DFT (PBEsol) run on vanadium iron silicide VFeSi in F-43m, no. 216 finished: volume of the unit cell = 158.0 Å³, number of formula units Z = 4, volume per atom = 13.17 Å³
r²SCAN+rVV10 run on magnesium tin sulfide MgSnS2 in P4/nmm, no. 129 finished: volume of the unit cell (8 atoms) = 207.7 Å³
DFT (PBEsol) run on Zn6SSe4Te in P3m1, no. 156 finished: volume of the unit cell = 272.6 Å³, number of atoms in the cell = 12
DFT (PBEsol) run on La2InGaO6 in R-3 finished: volume of the unit cell (hexagonal axes, 30 atoms) = 384.4 Å³
r²SCAN+rVV10 run on sodium thallium cerium sulfide NaTl3Ce2S6 in C2/m, no. 12 finished: volume of the unit cell = 634.6 Å³, number of atoms in the cell = 24
DFT (PBE) run on cadmium mercury sulfide CdHg4S5 in I-4m2, no. 119 finished: volume of the unit cell (20 atoms) = 536.4 Å³
rev-vdW-DF2 run on indium chromium bromide InCrBr3 in P2_1/c, no. 14 finished: volume of the unit cell (Z = 4) = 564.7 Å³
r2SCAN meta-GGA run on Ti2CO in I4_1/amd, no. 141 finished: volume of the unit cell = 159.5 Å³, number of atoms in the cell = 16
SevenNet-0+D3(BJ) (machine-learned potential) run on cadmium indium oxide Cd2In2O5 in P-3m1, no. 164 finished: volume of the unit cell (9 atoms) = 121.3 Å³
r2SCAN meta-GGA run on scandium vanadium nitride ScVN2 in P6_3/mmc, no. 194 finished: volume of the unit cell (8 atoms) = 77.44 Å³, volume per atom = 9.680 Å³
DFT (PBEsol) run on cubic perovskite KTaO3 finished: volume of the unit cell = 63.50 Å³, number of formula units Z = 1, volume per atom = 12.70 Å³
r2SCAN meta-GGA run on calcium magnesium germanide CaMgGe2 in Pnma, no. 62 finished: volume of the unit cell = 713.3 Å³, number of formula units Z = 8
optB88-vdW run on B2 ZnY in Pm-3m, no. 221 finished: volume of the unit cell (2 atoms) = 45.55 Å³, volume per atom = 22.78 Å³
r2SCAN meta-GGA run on aluminum indium oxide AlIn3O4 in Amm2, no. 38 finished: volume of the unit cell = 268.7 Å³, number of formula units Z = 2
r2SCAN meta-GGA run on chromium oxide Cr6O in P-31m, no. 162 finished: volume of the unit cell (7 atoms) = 75.27 Å³, volume per atom = 10.75 Å³
DFT (PBEsol) run on potassium lead tin chloride K2PbSnCl6 in R3, no. 146 finished: volume of the unit cell (hexagonal axes, 30 atoms) = 955.3 Å³, volume per atom = 31.84 Å³